Simulation summary

SevenNet-0 (machine-learned potential) run on ScB2 (scandium diboride) (space group Cmmm) finished: cell volume V = 60.48 Å³, number of formula units Z = 2
PBEsol run on Ga2AlP3 (space group Imm2) finished: cell volume V = 242.6 Å³, number of atoms in the cell = 12, volume per atom = 20.22 Å³
optB86b-vdW run on zinc-blende SiGe finished: cell volume V (8 atoms) = 175.6 Å³
optB86b-vdW run on LaRu2P2 (space group I4/mmm) finished: cell volume V (Z = 2) = 174.5 Å³
r2SCAN+rVV10 run on CaCoPtO6 (space group P312) finished: cell volume V (9 atoms) = 106.8 Å³
LDA run on SrNi2Si2N (space group I4/mmm) finished: cell volume V = 167.4 Å³, number of formula units Z = 2, volume per atom = 13.95 Å³
r2SCAN+rVV10 run on Sr4Al6O13 (space group I-43m) finished: cell volume V (46 atoms) = 739.2 Å³, volume per atom = 16.07 Å³
rigid-ion Morse (force field) run on SrMg2Zr2O7 (space group Imm2) (remark: doubtful) finished: cell volume V (24 atoms) = 306.3 Å³